DFT results

- Nb6W5Al [Immm]: DFT-r2SCAN bulk modulus B 225 GPa
- Li3P7 [P212121, no. 19], P-site vacancy (VP), site 4a at 0.03 0.94 0.57: r²SCAN with HSE06 band edges (remark: further charges may be stable) transition level ε(-1/+1) measured from the VBM 1.27 eV, transition level ε(-1/+1) measured down from the CBM 1.27 eV, transition level ε(-2/-1) measured from the VBM 1.69 eV, transition level ε(-2/-1) measured down from the CBM 0.85 eV, transition level ε(-3/-2) measured from the VBM 2.20 eV, transition level ε(-3/-2) measured down from the CBM 0.34 eV
- Cs2KInBr6 [P21/c, no. 14]: r²SCAN+rVV10 E_hull 17 meV atom⁻¹, E_coh per atom 3.06 eV/atom, theoretical density 4.02 g/cm³
- LiAlO2 [I41/amd]: DFT-r2SCAN avg. Bader vol. (Li) 2.6 Å³, avg. Bader vol. (Al) 3.2 Å³, avg. Bader vol. (O) 12.7 Å³
- C24H14F12N4O8Rh2 [P-1, no. 2]: r²SCAN+rVV10 E_hull 278 meV atom⁻¹, E_coh per atom 5.06 eV/atom, theoretical density 2.10 g/cm³
- junction between SiGe (50% Ge) and Si0.8125Ge0.0625Sn0.125 (substrate: Ge(001)): HSE06 + SOC calculated bandgap of Si0.5Ge0.5 0.668 eV
- P42/mnm SnO2(100) on F-43m CdTe(110): r²SCAN+rVV10 with HSE06 band edges hole barrier from SnO2 into CdTe -2.52 eV, electron barrier from CdTe into SnO2 -0.96 eV
- Ta2PtSe6 [C2/m, no. 12]: r²SCAN+rVV10 DOS(E_F) (with SOC) 0.16 per eV per atom
- Ag3ZrTe4 [P-43m, no. 215]: the RPA on the volume (on r²SCAN's orbitals) V_0 (RPA) 31.97 Å³/atom
- Sr2AgBi [Fm-3m]: PET-OMAD-S (machine-learned potential) Debye temperature (elastic) 184.7 K
- antiperovskite Ca3SnO, Sn-site vacancy (VSn), in the growth that favours it most: r²SCAN with HSE06 band edges (remark: further charges may be stable) defect formation energy ΔH_D,q (q = +3, E_F = E_V) 1.80 eV, defect formation energy ΔH_D,q (q = +2, E_F = E_V) 1.12 eV, defect formation energy ΔH_D,q (q = +1, E_F = E_V) 1.48 eV, defect formation energy ΔH_D,q (q = 0, E_F = E_V) 1.84 eV
- GaCrS3 [Pnma, no. 62]: DFT-r2SCAN shear modulus of elasticity 25.3 GPa, Young's modulus E 63.5 GPa, Poisson's ratio 0.26, theoretical density 3.47 g/cm³, modulus of hydrostatic compression 42.0 GPa, universal elastic anisotropy index 1.3
- SrCe2Se2F4 [I4/mmm, no. 139]: DFT-r2SCAN shortest Sr–F distance 2.49 Å, shortest Ce–F distance 2.60 Å, shortest Ce–Se distance 3.04 Å
- SrIrF6 [C2/m]: DFT-r2SCAN Bader partial charge averaged over Sr sites 1.78 e, Bader partial charge averaged over Ir sites 2.16 e, Bader partial charge averaged over F sites -0.66 e
- SrMnSbF [P4/nmm], (110) surface, ending in half a plane of MnF over SrSb, from the bulk band edges: DFT-HSE06 E_vac − E_CBM 2.58 eV
- MgZn2-type KAu2: DFT-r2SCAN ΔE_f -0.34 eV/atom